DFT results

MnFeCo3Ni3 (R-3m) | PBEsol | conventional cell volume (hexagonal axes) 255.3 Å³ | number of formula units Z 3
Ru11Mo (Pmm2) | MS2 | unit cell volume 160.7 Å³ | number of formula units Z 1 | volume per atom 13.40 Å³
Li2InICl2 (I-42m) | rMS-RPBEl | cell volume V (Z = 4) 698.8 Å³ | volume per atom 29.12 Å³
MgHfNi2 (Fm-3m) | r2SCAN | unit-cell volume (Z = 4) 234.3 Å³
Ta3H2 (C2/m) | r2SCAN | unit-cell volume 117.8 Å³ | number of atoms in the cell 10
LiMgNbRu (F-43m) | r2SCAN | unit-cell volume 245.9 Å³ | number of atoms in the cell 16
CoTi2Te5 (P-3m1) | r²SCAN+rVV10 | cell volume 421.4 Å³ | number of formula units Z 2
Mg3La3Cu3As2P4 (Cm) | r2SCAN | unit-cell volume (30 atoms) 634.7 Å³
WSi (Pm-3m) | r2SCAN | cell volume V 28.00 Å³ | number of atoms in the cell 2 | volume per atom 14.00 Å³
HfZr2Ag3 (I4/mmm) | PBEsol | unit cell volume (Z = 4) 451.1 Å³
barium hexaboride (BaB6) (Pm-3m) | r2SCAN | conventional cell volume (Z = 1) 77.71 Å³
Sr3PbS4 (P4/mmm) | mBEEF | conventional cell volume 222.2 Å³ | number of atoms in the cell 8 | volume per atom 27.77 Å³
BaMnAs (P4/nmm) | vdW-DF-C09 | volume of the conventional unit cell (6 atoms) 151.5 Å³
Cd3Ag (Cmmm) | PBEsol | unit cell volume 153.9 Å³ | number of formula units Z 2
Cs4Bi2O5 (P21/m) | r²SCAN+rVV10 | unit-cell volume (Z = 2) 579.5 Å³
indium(III) antimonide (InSb) (Pa-3) | PBEsol | unit-cell volume 499.0 Å³ | number of atoms in the cell 16
Sr2Zn3O5 (Immm) | r2SCAN | volume of the conventional unit cell 258.2 Å³ | number of atoms in the cell 20
W2ReTc (P42/mmc) | r2SCAN | unit cell volume 122.7 Å³ | number of formula units Z 2
Lu3Sc3TaO12 (R3) | PBEsol | cell volume V (hexagonal axes, Z = 3) 677.8 Å³ | volume per atom 11.89 Å³
Pd2PtAgAu4 (P4/mmm) | r2SCAN | unit-cell volume 131.7 Å³ | number of formula units Z 1 | volume per atom 16.46 Å³
Ca2TiSnO6 (R3m) | MACE-MPA-0 (machine-learned potential) | unit cell volume (hexagonal axes) 382.3 Å³ | number of atoms in the cell 30
Ba4Y2Co6O13 (Fmmm) | PBE+U | conventional cell volume 1455 Å³ | number of atoms in the cell 100 | volume per atom 14.55 Å³
BaZnAsF (P4/nmm) | r2SCAN | volume of the unit cell 171.4 Å³ | number of formula units Z 2
LaGaCO (R-3m) | SevenNet-l3i5+D3(BJ) (machine-learned potential) | cell volume V (hexagonal axes, Z = 6) 370.3 Å³
YZr4Ru5 (P4/mmm) | r2SCAN | unit cell volume 178.0 Å³ | number of formula units Z 1 | volume per atom 17.80 Å³
Mg4Pd6SnPb (C2/m) | SG4 | unit cell volume 395.4 Å³ | number of formula units Z 2
CN (P-6m2) | r2SCAN | unit cell volume 12.07 Å³ | number of formula units Z 1 | volume per atom 6.034 Å³
titanium monoselenide (TiSe) (P63/mmc) | PBEsol | volume of the unit cell (Z = 2) 65.92 Å³
SrAl2PbO6 (R32) | SevenNet-l3i5 (machine-learned potential) | cell volume V (hexagonal axes, Z = 3) 331.5 Å³
MgIr2Sn2 (P-3m1) | HISS | unit cell volume 91.92 Å³ | number of atoms in the cell 5
Ni3ScF15 (P63/mcm) | r2SCAN | unit cell volume 706.4 Å³ | number of formula units Z 2 | volume per atom 18.59 Å³
Sb2(AsO4)(PO4) (P-1) | r2SCAN | volume of the unit cell (24 atoms) 352.3 Å³